Calculated properties

When Al<sub>3</sub>Sr<sub>4</sub>Si [Pmm2] is calculated with r2SCAN, the mean Bader basin volume (Sr) is 23.5 Å³, the mean Bader basin volume (Al) is 39.2 Å³ and the mean Bader basin volume (Si) is 45.5 Å³. We ran r2SCAN on V4N3 [I4/mmm] and found that its mean Bader basin volume (V) is 9.3 Å³ and its mean Bader basin volume (N) is 9.8 Å³. We ran r2SCAN on HfTiGe2Sb2 [P4mm] and found that its mean Bader basin volume (Hf) is 14.7 Å³, its mean Bader basin volume (Ti) is 11.1 Å³, its mean Bader basin volume (Ge) is 19.6 Å³ and its mean Bader basin volume (Sb) is 26.8 Å³. When Sc5BTe4 [I4/m] is calculated with r2SCAN, the mean Bader basin volume (Sc) is 12.3 Å³, the mean Bader basin volume (B) is 25.5 Å³ and the mean Bader basin volume (Te) is 37.8 Å³. When PtLaPO [P4/nmm] is calculated with r2SCAN, the mean Bader basin volume (La) is 19.5 Å³, the mean Bader basin volume (Pt) is 20.0 Å³, the mean Bader basin volume (P) is 19.1 Å³ and the mean Bader basin volume (O) is 13.8 Å³. We ran r2SCAN on InRhBa [P2<sub>1</sub>3] and found that its mean Bader basin volume (Ba) is 30.0 Å³, its mean Bader basin volume (Rh) is 30.2 Å³ and its mean Bader basin volume (In) is 29.6 Å³. When Ba4GaO [Pmn21] is calculated with r2SCAN, the mean Bader basin volume (Ba) is 41.5 Å³, the mean Bader basin volume (Ga) is 58.5 Å³ and the mean Bader basin volume (O) is 18.5 Å³. When CuBi<sub>2</sub>CsS<sub>4</sub> [Cmc2<sub>1</sub>] is calculated with r2SCAN+rVV10, the mean Bader basin volume (Cs) is 34.6 Å³, the mean Bader basin volume (Bi) is 22.6 Å³, the mean Bader basin volume (Cu) is 14.0 Å³ and the mean Bader basin volume (S) is 28.3 Å³. We ran r2SCAN on Sn<sub>2</sub>AlSr [P2<sub>1</sub>/m] and found that its mean Bader basin volume (Sr) is 21.8 Å³, its mean Bader basin volume (Al) is 16.2 Å³ and its mean Bader basin volume (Sn) is 39.1 Å³. When Pd<sub>2</sub>Ti<sub>4</sub>N [Fd-3m] is calculated with r2SCAN, the mean Bader basin volume (Ti) is 10.5 Å³, the mean Bader basin volume (Pd) is 22.4 Å³ and the mean Bader basin volume (N) is 12.1 Å³. We ran r2SCAN on In<sub>2</sub>HgF<sub>2</sub> [I4/mmm] and found that its mean Bader basin volume (Hg) is 32.9 Å³, its mean Bader basin volume (In) is 23.1 Å³ and its mean Bader basin volume (F) is 13.7 Å³. We ran r2SCAN on ScTiGa2 [P4/mmm] and found that its mean Bader basin volume (Sc) is 12.1 Å³, its mean Bader basin volume (Ti) is 12.3 Å³ and its mean Bader basin volume (Ga) is 21.6 Å³. When Sc5Te2 [Cmcm] is calculated with r2SCAN, the mean Bader basin volume (Sc) is 16.6 Å³ and the mean Bader basin volume (Te) is 38.3 Å³. We ran r2SCAN on AlIr<sub>3</sub>Ca<sub>2</sub> [P6<sub>3</sub>/mmc] and found that its mean Bader basin volume (Ca) is 12.2 Å³, its mean Bader basin volume (Ir) is 25.1 Å³ and its mean Bader basin volume (Al) is 6.8 Å³. When Sc2Co2CuZn5 [P4/mbm] is calculated with r2SCAN, the mean Bader basin volume (Sc) is 11.1 Å³, the mean Bader basin volume (Co) is 15.1 Å³, the mean Bader basin volume (Cu) is 15.8 Å³ and the mean Bader basin volume (Zn) is 15.7 Å³. We ran r2SCAN+rVV10 on orthorhombic CuAgAs2Se4 [Fmm2] and found that its mean Bader basin volume (Ag) is 19.1 Å³, its mean Bader basin volume (Cu) is 13.2 Å³, its mean Bader basin volume (As) is 19.0 Å³ and its mean Bader basin volume (Se) is 23.6 Å³. When RbBaSiO<sub>4</sub>H [P2<sub>1</sub>] is calculated with r2SCAN, the mean Bader basin volume (Rb) is 24.6 Å³, the mean Bader basin volume (Ba) is 25.9 Å³, the mean Bader basin volume (H) is 1.5 Å³, the mean Bader basin volume (Si) is 3.0 Å³ and the mean Bader basin volume (O) is 18.0 Å³. We ran r2SCAN on Pt<sub>4</sub>Mg<sub>3</sub>Sc<sub>2</sub> [C2/m] and found that its mean Bader basin volume (Sc) is 10.2 Å³, its mean Bader basin volume (Mg) is 5.8 Å³ and its mean Bader basin volume (Pt) is 28.6 Å³. When TaZr<sub>2</sub>C<sub>3</sub> [I4/mmm] is calculated with r2SCAN, the mean Bader basin volume (Zr) is 11.1 Å³, the mean Bader basin volume (Ta) is 11.5 Å³ and the mean Bader basin volume (C) is 13.4 Å³. We ran r2SCAN on CrCo2ZnN [P4/mmm] and found that its mean Bader basin volume (Cr) is 10.0 Å³, its mean Bader basin volume (Co) is 11.2 Å³, its mean Bader basin volume (Zn) is 13.1 Å³ and its mean Bader basin volume (N) is 8.1 Å³. When W2SeS3 [Pm] is calculated with r2SCAN+rVV10, the mean Bader basin volume (W) is 13.1 Å³, the mean Bader basin volume (Se) is 23.0 Å³ and the mean Bader basin volume (S) is 21.2 Å³. When AgCoSe<sub>2</sub>O<sub>6</sub> [Pna2<sub>1</sub>] is calculated with r2SCAN+U, the mean Bader basin volume (Ag) is 17.3 Å³, the mean Bader basin volume (Co) is 7.3 Å³, the mean Bader basin volume (Se) is 13.3 Å³ and the mean Bader basin volume (O) is 13.0 Å³. When TaVIr2Ge2 [Pm] is calculated with r2SCAN, the mean Bader basin volume (Ta) is 14.0 Å³, the mean Bader basin volume (V) is 10.6 Å³, the mean Bader basin volume (Ir) is 22.6 Å³ and the mean Bader basin volume (Ge) is 16.3 Å³. When Ti<sub>3</sub>Te<sub>4</sub> [P6<sub>3</sub>/m] is calculated with r2SCAN+rVV10, the mean Bader basin volume (Ti) is 11.6 Å³ and the mean Bader basin volume (Te) is 35.7 Å³.